DFT results

InGa2As3 [I-4m2] by PBEsol => cell volume V 293.7 Å³, number of atoms in the cell 12
MoCo₃ [P-6m2] by HSE06 (remark: doubtful: it relaxed to a cell whose proportions differ from the given one's by over 8%) => unit cell volume (4 atoms) 52.91 Å³
Zn₄Ag₄Bi₃Sb [I4mm] by r²SCAN (remark: doubtful: it relaxed to a cell whose proportions differ from the given one's by over 8%) => unit cell volume 513.1 Å³, number of atoms in the cell 24, volume per atom 21.38 Å³
Pd₂Pt₂GeSi [P-6m2] by PET-OMat-S (machine-learned potential) => unit-cell volume 89.92 Å³, number of formula units Z 1
RbNiCl₃ [Pm-3m] by PBE => volume of the conventional unit cell (5 atoms) 115.4 Å³, volume per atom 23.08 Å³
Ti₂MoRu₃Si₃ [Amm2] by PBEsol => volume of the conventional unit cell 250.8 Å³, number of atoms in the cell 18
Y₃Ta₂N₅O₂ [I4/mmm] by MACE-MPA-0 (machine-learned potential) => unit cell volume (24 atoms) 324.1 Å³, volume per atom 13.51 Å³
Ti4RuFe3 [I4/mmm] by PBEsol => unit cell volume (32 atoms) 411.0 Å³
RuPSe [P2₁/c] by r²SCAN+rVV10 => conventional cell volume (Z = 4) 197.4 Å³
ZnIn2Se4 [P-42m] by LDA => unit cell volume 179.2 Å³, number of formula units Z 1
La3Cu4As4O2 [I4/mmm] by r²SCAN => volume of the conventional unit cell (Z = 2) 471.9 Å³
NaCa₃Gd₄Ti₃Ta₄NbO₂₈ [P1] by r²SCAN => unit cell volume 539.4 Å³, number of formula units Z 1